{"formula": "MnFe2", "sg": "P-3m1", "xc": "DFT (LDA)", "volume of the unit cell [Å³]": 29.34, "number of atoms in the cell": 3, "volume per atom [Å³]": 9.779}